Calculated properties

r2SCAN gives CsHgScI6 (P2/m, monoclinic) a largest principal effective mass of holes of 9.64 m_e, a m*_DOS,h of 1.87 m_e, a splitting between the top two valence bands at the VBM of 0.21 eV and a smallest energy separation to the next band among states near the valence band maximum of 0.00 eV. r2SCAN predicts that α-SnS has a largest principal effective mass of holes of 2.18 m_e, a splitting between the top two valence bands at the VBM of 0.36 eV, a closest approach in energy of the next band to the lowest conduction band in the vicinity of the CBM of 0.64 eV, a smallest energy separation to the next band among states near the valence band maximum of 0.00 eV and a mean in-plane me* (r²SCAN) of 0.19 m_e. Experiment gives SnS (Pnma) a hole mass of 0.95 m_e (orthorhombic, density-of-states). r2SCAN+rVV10 predicts that InGa2AlSb4 (Pmn21) has a largest principal effective mass of holes of 1.02 m_e, a splitting between the top two valence bands at the VBM of 0.13 eV, a closest approach in energy of the next band to the lowest conduction band in the vicinity of the CBM of 0.02 eV, an averaged effective mass of the heavier carrier type (electron or hole) of 0.32 m_e and a contrast in directionality between electrons and holes of 8.3. r2SCAN+rVV10 gives SrMgGe (Pnma, orthorhombic) a largest principal effective mass of holes of 0.53 m_e, a splitting between the top two valence bands at the VBM of 0.21 eV, a closest approach in energy of the next band to the lowest conduction band in the vicinity of the CBM of 0.17 eV, a smallest energy separation to the next band among states near the valence band maximum of 0.00 eV, an averaged effective mass of the heavier carrier type (electron or hole) of 0.41 m_e and a contrast in directionality between electrons and holes of 11.4. r2SCAN+rVV10 predicts that Cd7In2Te10 (C2, monoclinic) has a largest principal effective mass of holes of 5.64 m_e, a splitting between the top two valence bands at the VBM of 0.05 eV, a closest approach in energy of the next band to the lowest conduction band in the vicinity of the CBM of 1.17 eV, a smallest energy separation to the next band among states near the valence band maximum of 0.00 eV, an absolute CBM offset between spin channels of 0.00 eV and an absolute VBM offset between spin channels of 0.00 eV. r2SCAN predicts that Na2PdH6 (Fm-3m, cubic) has a largest principal effective mass of holes of 1.12 m_e, a splitting between the top two valence bands at the VBM of 0.65 eV, a closest approach in energy of the next band to the lowest conduction band in the vicinity of the CBM of 3.60 eV, a smallest energy separation to the next band among states near the valence band maximum of 0.00 eV and a p-type Fermi surface complexity factor Nv*K* of 21.6. r2SCAN+rVV10 predicts that SiPCl (P3m1, trigonal) has a largest principal effective mass of holes of 1.05 m_e, a splitting between the top two valence bands at the VBM of 2.90 eV, a closest approach in energy of the next band to the lowest conduction band in the vicinity of the CBM of 0.63 eV, a smallest energy separation to the next band among states near the valence band maximum of 2.50 eV and a limited density-of-states mass mde for electrons of 1.85 m_e. r2SCAN+rVV10 gives Li2(OH)F (I4mm) a largest principal effective mass of holes of 11.94 m_e, a splitting between the top two valence bands at the VBM of 0.00 eV, a closest approach in energy of the next band to the lowest conduction band in the vicinity of the CBM of 4.50 eV, a smallest energy separation to the next band among states near the valence band maximum of 0.00 eV and a mean valence-band hole mass parallel to the layers of 10.31 m_e. r2SCAN gives CrSeI (P42/mmc, tetragonal) a largest principal effective mass of holes of 6.12 m_e, a splitting between the top two valence bands at the VBM of 0.21 eV, a closest approach in energy of the next band to the lowest conduction band in the vicinity of the CBM of 0.04 eV and a smallest energy separation to the next band among states near the valence band maximum of 0.04 eV. r2SCAN+rVV10 gives LiBaSb (P-6m2, hexagonal) a largest principal effective mass of holes of 1.03 m_e, a splitting between the top two valence bands at the VBM of 0.21 eV, a closest approach in energy of the next band to the lowest conduction band in the vicinity of the CBM of 0.09 eV, a smallest energy separation to the next band among states near the valence band maximum of 0.00 eV, an averaged effective mass of the heavier carrier type (electron or hole) of 0.47 m_e and a contrast in directionality between electrons and holes of 21.1. r2SCAN predicts that SrGeO3 (Pm-3m) has a largest principal effective mass of holes of 1.72 m_e, a splitting between the top two valence bands at the VBM of 0.00 eV, a closest approach in energy of the next band to the lowest conduction band in the vicinity of the CBM of 5.00 eV and a smallest energy separation to the next band among states near the valence band maximum of 0.00 eV. r2SCAN+rVV10 predicts that MgSc2Te2I4 (C2/m) has a largest principal effective mass of holes of 13.63 m_e, a splitting between the top two valence bands at the VBM of 0.27 eV, a closest approach in energy of the next band to the lowest conduction band in the vicinity of the CBM of 0.25 eV, a smallest energy separation to the next band among states near the valence band maximum of 0.18 eV, a smallest effective mass of holes parallel to the layers of 0.24 m_e and an in-plane hole effective mass anisotropy (max/min) of 5.9. r2SCAN+rVV10 predicts that cubic NaTaO3 has a largest principal effective mass of holes of 1.932 m_e, a splitting between the top two valence bands at the VBM of 0.00 eV and an n-type Nv*K* of 9.9. r2SCAN predicts that CuBe2GaSe4 (I-4) has a largest principal effective mass of holes of 0.836 m_e and a splitting between the top two valence bands at the VBM of 0.00 eV. r2SCAN predicts that ZnTe has a largest principal effective mass of holes of 0.503 m_e and a splitting between the top two valence bands at the VBM of 0.00 eV. As measured, it has a hole mass of 0.68 m_e (zincblende, 300 K). r2SCAN gives orthorhombic InS (Pnnm) a largest principal effective mass of holes of 0.87 m_e, a splitting between the top two valence bands at the VBM of 0.97 eV, a closest approach in energy of the next band to the lowest conduction band in the vicinity of the CBM of 0.64 eV and a smallest energy separation to the next band among states near the valence band maximum of 0.57 eV. r2SCAN predicts that cubic Ag2O (Pn-3m, cubic) has a largest principal effective mass of holes of 1.132 m_e and a minimum direct VB1–VB2 splitting near the VBM of 0.00 eV. a calculation of effective masses (r2SCAN on HSE06's structure, without spin-orbit coupling) predicts that Mg3BN3 (P63/mmc) (remark: or more) has a largest principal effective mass of holes of 50 m_e. r2SCAN+rVV10 gives YSc2Se3I3 (Pmmn, orthorhombic) a largest principal effective mass of holes of 1.34 m_e, a splitting between the top two valence bands at the VBM of 0.10 eV, a closest approach in energy of the next band to the lowest conduction band in the vicinity of the CBM of 0.00 eV, a smallest energy separation to the next band among states near the valence band maximum of 0.05 eV, an absolute CBM offset between spin channels of 0.00 eV and an absolute VBM offset between spin channels of 0.00 eV. r2SCAN predicts that NbHSeS (P63mc) has a largest principal effective mass of holes of 1.24 m_e, a splitting between the top two valence bands at the VBM of 0.52 eV, a closest approach in energy of the next band to the lowest conduction band in the vicinity of the CBM of 0.36 eV, a smallest energy separation to the next band among states near the valence band maximum of 0.20 eV and a mean intralayer effective mass of holes with the r²SCAN functional of 0.79 m_e. r2SCAN gives Tl2Mn2ThSe5 (C2/m, monoclinic) a largest principal effective mass of holes of 2.24 m_e, a m*_DOS,h of 0.82 m_e, a splitting between the top two valence bands at the VBM of 0.41 eV and a smallest energy separation to the next band among states near the valence band maximum of 0.32 eV. r2SCAN+rVV10 gives Rb2Cr3Se4 (Cm, monoclinic) (remark: or more) a largest principal effective mass of holes of 50 m_e. r2SCAN+rVV10 predicts that Ga3Te4Cl (P21/m) has a largest principal effective mass of holes of 36.64 m_e, a splitting between the top two valence bands at the VBM of 0.02 eV, a closest approach in energy of the next band to the lowest conduction band in the vicinity of the CBM of 0.22 eV, a smallest energy separation to the next band among states near the valence band maximum of 0.00 eV, a smallest effective mass of holes parallel to the layers of 0.22 m_e and an in-plane hole effective mass anisotropy (max/min) of 7.3. r2SCAN predicts that LiBiTe2 (R-3m, rhombohedral) has a largest principal effective mass of holes of 0.882 m_e, a splitting between the top two valence bands at the VBM of 0.46 eV and an n-type Nv*K* of 2.4. r2SCAN+rVV10 predicts that K2AgIn3Se6 (C2/c, monoclinic) has a largest principal effective mass of holes of 12.36 m_e, a splitting between the top two valence bands at the VBM of 0.00 eV, a closest approach in energy of the next band to the lowest conduction band in the vicinity of the CBM of 0.47 eV, a smallest energy separation to the next band among states near the valence band maximum of 0.00 eV, an absolute CBM offset between spin channels of 0.00 eV and an absolute VBM offset between spin channels of 0.00 eV. r2SCAN gives Si3AsP2Cl3 (P31m, trigonal) a largest principal effective mass of holes of 3.05 m_e, a m*_DOS,h of 2.86 m_e, a splitting between the top two valence bands at the VBM of 0.00 eV, a smallest energy separation to the next band among states near the valence band maximum of 0.00 eV and a limited density-of-states mass mde for electrons of 1.99 m_e. r2SCAN+rVV10 predicts that TaSe2Cl2 (C2/m) has a largest principal effective mass of holes of 6.35 m_e, a splitting between the top two valence bands at the VBM of 1.33 eV, a closest approach in energy of the next band to the lowest conduction band in the vicinity of the CBM of 1.43 eV, a smallest energy separation to the next band among states near the valence band maximum of 1.13 eV, a minimum in-plane me* of 0.30 m_e and an intralayer anisotropy factor of me* (largest/smallest) of 43.7. r2SCAN gives LiMnAs (P4/nmm, tetragonal) a largest principal effective mass of holes of 8.29 m_e, a splitting between the top two valence bands at the VBM of 0.00 eV, a closest approach in energy of the next band to the lowest conduction band in the vicinity of the CBM of 0.00 eV and a smallest energy separation to the next band among states near the valence band maximum of 0.00 eV. r2SCAN+rVV10 predicts that SiTeSe (Cc, monoclinic) has a largest principal effective mass of holes of 3.78 m_e, a splitting between the top two valence bands at the VBM of 0.92 eV, a closest approach in energy of the next band to the lowest conduction band in the vicinity of the CBM of 0.00 eV and a smallest energy separation to the next band among states near the valence band maximum of 0.63 eV. r2SCAN+rVV10 gives Cs2Sn2O3 (P21, monoclinic) a largest principal effective mass of holes of 3.82 m_e, a splitting between the top two valence bands at the VBM of 0.31 eV, a closest approach in energy of the next band to the lowest conduction band in the vicinity of the CBM of 0.00 eV and a smallest energy separation to the next band among states near the valence band maximum of 0.27 eV. r2SCAN predicts that AgMgInI6 (R3, rhombohedral) has a largest principal effective mass of holes of 3.30 m_e, a splitting between the top two valence bands at the VBM of 0.29 eV, a closest approach in energy of the next band to the lowest conduction band in the vicinity of the CBM of 2.22 eV, a smallest energy separation to the next band among states near the valence band maximum of 0.00 eV and a mean intralayer effective mass of holes with the r²SCAN functional of 2.62 m_e. r2SCAN+rVV10 gives Pb2OSe (Pmmn, orthorhombic) a largest principal effective mass of holes of 22.22 m_e, a splitting between the top two valence bands at the VBM of 0.52 eV, a closest approach in energy of the next band to the lowest conduction band in the vicinity of the CBM of 1.75 eV, a smallest energy separation to the next band among states near the valence band maximum of 0.32 eV and an electron effective mass averaged in the layer plane of 0.70 m_e.